With Boltzmann equation in r2SCAN, we obtain for Cu3TaTe4 (space group P-43m) (temperature: 300) a κ_l,avg (300 K, phonon BTE, r2SCAN) of 4.43 W/m-K, a lattice thermal conductivity along the least conductive direction at 300 K (BTE, r2SCAN) of 4.43 W/m-K, a κ_L,max/κ_L,min at 300 K (r2SCAN, BTE) of 1.00, an average relative linewidth ⟨Γ/ω⟩ at 300 K from the r2SCAN phonon Boltzmann equation of 1.27 % and an off-diagonal share of the lattice thermal conductivity at 300 K from r2SCAN Boltzmann transport of 0.98 %. Calculations on Ba3(BO3)P (space group P63/mmc) with r2SCAN+rVV10 yield a bulk modulus K of 51 GPa. Calculations on Ba1 Nb1 O6 Sr1 Zr1 (space group R-3, #148) with r2SCAN meta-GGA yield a bulk modulus K of 120 GPa. Calculations on DyBiO3 (space group R3c) with HSE06 hybrid DFT yield a theoretical density of 8.52 g/cm³ and an energy relative to the most stable decomposition products of 45 meV per atom. Calculations on Pd1 Zn4 Zr5 (space group P4/mmm, #123) with r2SCAN meta-GGA yield a G of 40.8 GPa, a modulus of elasticity of 110 GPa, a Poisson coefficient of 0.35, a theoretical density of 7.43 g/cm³, an inverse volume compressibility of 119 GPa and an A_U of 1.4. With r2SCAN meta-GGA, we obtain for La6 Pd1 Sn2 (space group P-62m, #189) a G of 19.5 GPa, a modulus of elasticity of 51.3 GPa, a Poisson coefficient of 0.31, a theoretical density of 6.70 g/cm³, an inverse volume compressibility of 45.8 GPa and an A_U of 0.06. Calculations on Co1 Ge1 Pt1 (space group F-43m, #216) with PBEsol+DMFT yield a max. long-lived d moment (PM state) of 0.249 Bohr magnetons, a largest instantaneous d-electron local moment of 1.427 Bohr magnetons and a mass enhancement factor of 1.500. With r2SCAN meta-GGA, we obtain for Ba1 In6 O12 Sr2 (11-21) (space group P-6, #174) a γ_surf of 1.2 J/m^2. With r2SCAN meta-GGA, we obtain for gamma-Li₃VO₄ (temp. 300 K) an intragrain lattice thermal conductivity along a for a grain size of 100 nm of 5.7 W/m-K, a phonon thermal conductivity in the b direction inside one 100 nm grain of 8.4 W/m-K and an intragranular κ_lat along the c axis (grain size 100 nm) of 8.2 W/m-K. With r2SCAN meta-GGA, we obtain for Ni1 S6 Ta3 (space group P6₃22, #182) an atomic volume of 17 Å³/atom. Calculations on K7 Nb1 O24 S6 (space group R-3, #148) with HSE06 hybrid DFT yield a calculated smallest valence-to-conduction band separation at the same k-point of 4.50 eV and a calculated fundamental gap including spin–orbit effects of 4.46 eV. Calculations on Mn4 O8 Sr1 (space group I4/m, #87) with r2SCAN meta-GGA yield a bulk modulus K of 172 GPa. With r2SCAN meta-GGA, we obtain for MgPt2Al9 (space group I41/amd) a platinum 5d density of states at the Fermi energy per eV per platinum atom of 0.13 and an aluminum 3p density of states at the Fermi energy per eV per aluminum atom of 0.17. Calculations on Ni substituting for Al in Ca2Zn3Ga4Al (space group P-4m2) (1 in 4) with HSE06 hybrid DFT yield a DOS within ~0.4 eV of E_F of 0.269 states/eV per atom. Calculations on Ag1 Cl6 Cr1 Rb2 (space group Fm-3m, #225) with r2SCAN+U+rVV10 yield an atomic volume of 25 Å³/atom. With r2SCAN meta-GGA, we obtain for La1 Nb1 O6 Sr2 (space group P2₁/c, #14) an average QTAIM charge of Sr of 1.61 e, an average QTAIM charge of La of 2.10 e, an average QTAIM charge of Nb of 2.87 e and an average QTAIM charge of O of -1.37 e. Calculations on Hf1 O3 Sr1 (space group R-3, #148) with r2SCAN meta-GGA yield a convex hull distance ΔE_hull of 86 meV per atom, a crystal binding energy relative to isolated atoms of 6.90 eV/atom, a theoretical density of 7.05 g/cm³ and a formation energy with SOC of -3.564 eV/atom. Measurements on Hf1 O3 Sr1 (Pnma) find a formation enthalpy of -426.26 kcal/mol (298 K). Measurements on Hf1 O3 Sr1 (orthorhombic perovskite, Pnma) find a density of 7.6 g/cm³. Calculations on F6 Ga1 Hf1 In1 (space group C2, #5) with r2SCAN meta-GGA (remark: signs depend on the cell's orientation) yield a second-harmonic generation coefficient d14 of -0.60 pm/V, a second-harmonic generation coefficient d16 of 0.56 pm/V, a second-harmonic generation coefficient d22 of -0.42 pm/V and a second-harmonic generation coefficient d23 of -0.25 pm/V. With OFR2, we obtain for antiperovskite Lu₃AlC a DOS within ~0.2 eV of E_F of 0.159 states/eV per atom. Calculations on Nb1 O6 Sr2 W1 (space group Fm-3m, #225) with r2SCAN+U yield a convex hull distance ΔE_hull of 69 meV per atom and a theoretical density of 6.88 g/cm³. With r2SCAN with HSE06 band edges, we obtain for hydrogen at an interstitial site in tilasite (CaMg(AsO₄)F) (at the defect's most favorable μ limit) a formation energy (E_F = E_g/2) of 0.83 eV. Calculations on Al3 O7 P1 (space group R3m, #160) with DFT (PBEsol) yield an average electronic part of the relative permittivity of 2.962, a directionally averaged long-wavelength refractive index of 1.721 and a Δn (n_e − n_o) of -0.012. With r2SCAN meta-GGA, we obtain for Rh4PdPt4 (space group I4/mmm) a spectral reflectance R(λ) at 450 nm of 72 %, a spectral reflectance R(λ) at 550 nm of 77 %, a spectral reflectance R(λ) at 633 nm of 78 % and a spectral reflectance R(λ) at 650 nm of 78 %. Calculations on Ba1 La1 Mn1 Se4 (space group Cmcm, #63) with r2SCAN+rVV10 (remark: has imaginary modes; without LO-TO splitting) yield a highest Γ-point phonon frequency of 290 cm-1.